Computed values

Compound  Space group  Method  Result
Cu3Au-type PdAu3  -  r2SCAN+rVV10  cell volume V 66.18 Å³; number of atoms in the cell 4
TaWMoN3  R3, no. 146  r2SCAN  cell volume V (hexagonal axes, 36 atoms) 371.1 Å³
BaAg2SiS3Se  Cm, no. 8  PBEsol  cell volume V (Z = 2) 366.5 Å³; volume per atom 22.90 Å³
Sr4SnP  P4/mmm, no. 123  r2SCAN  cell volume V (Z = 1) 222.3 Å³; volume per atom 37.05 Å³
hematite (iron sesquioxide)  -  r2SCAN+U  cell volume V (hexagonal axes) 304.2 Å³; number of atoms in the cell 30; volume per atom 10.14 Å³
YB2C  Pmma, no. 51  r2SCAN  cell volume V (Z = 2) 89.72 Å³
HfTaCN  P3m1, no. 156  r2SCAN  cell volume V 95.19 Å³; number of atoms in the cell 8
CuB2O4 (copper metaborate)  Pbam, no. 55  r2SCAN+U+rVV10  cell volume V 142.0 Å³; number of formula units Z 2; volume per atom 10.14 Å³
LaPd5  P6/mmm  MACE-MPA-0 (machine-learned potential)  cell volume V (Z = 1) 114.9 Å³
Ca4TeSeF4  Cmmm, no. 65  r2SCAN+D3(BJ)  cell volume V 364.3 Å³; number of atoms in the cell 20
Ca2NF (calcium nitride fluoride)  R-3m, no. 166  r2SCAN  cell volume V (hexagonal axes) 183.5 Å³; number of formula units Z 3
Zr5Ge3  P63/mcm, no. 193  BEEF-vdW  cell volume V 320.3 Å³; number of formula units Z 2
rock-salt BaSe  Fm-3m  r2SCAN  cell volume V 293.7 Å³; number of formula units Z 4
Sc3YO6  R-3, no. 148  AM05  cell volume V (hexagonal axes) 758.3 Å³; number of atoms in the cell 60
La2YTl3Se6  C2/m, no. 12  r2SCAN  cell volume V 751.5 Å³; number of atoms in the cell 24; volume per atom 31.31 Å³
TaTiGe2Si2  F222  MACE-MPA-0 (machine-learned potential)  cell volume V (Z = 4) 365.4 Å³
cubic SrF2  Fm-3m  SCAN  cell volume V 190.9 Å³; number of formula units Z 4
LBO (lithium triborate)  -  r2SCAN+D3  cell volume V (36 atoms) 315.7 Å³
Nb3Ru4Cu  I4/mmm, no. 139  PET-OMat-S (machine-learned potential)  cell volume V (Z = 2) 245.9 Å³
TbZr2Co9  R-3m  r2SCAN  cell volume V (hexagonal axes, Z = 3) 494.6 Å³; volume per atom 13.74 Å³
K2PtS2  Cmc21, no. 36  AM05  cell volume V 493.1 Å³; number of atoms in the cell 20
Sr6HfO8  Fm-3m, no. 225  PET-OMAD-S (machine-learned potential)  cell volume V (60 atoms) 1019 Å³
SrSnF4  P4/nmm, no. 129  r2SCAN+rVV10  cell volume V 183.8 Å³; number of atoms in the cell 12
Ba3La  P4/mmm, no. 123  r2SCAN  cell volume V (4 atoms) 224.4 Å³
thortveitite-type indium germanate  -  SevenNet-l3i5 (machine-learned potential)  cell volume V 296.8 Å³; number of formula units Z 2
TiTaRe2  Pmmm  PBEsol  cell volume V (4 atoms) 61.24 Å³
ScCrO4  Cmcm  PBEsol  cell volume V (Z = 4) 306.8 Å³
Te  C2  LDA  cell volume V 188.5 Å³; number of atoms in the cell 6; volume per atom 31.41 Å³
ordered Zn0.5Cd0.5O  P-4m2, no. 115  r2SCAN+D3(BJ)  cell volume V (4 atoms) 55.35 Å³
zinc-blende mercuric selenide  F-43m, no. 216  Stillinger-Weber (force field)  cell volume V 225.2 Å³; number of atoms in the cell 8
Li2MgMnPd4  R-3m, no. 166  SCAN  cell volume V (hexagonal axes) 335.8 Å³; number of formula units Z 3
Pd2In2Ga  P-3m1, no. 164  r2SCAN  cell volume V (5 atoms) 92.95 Å³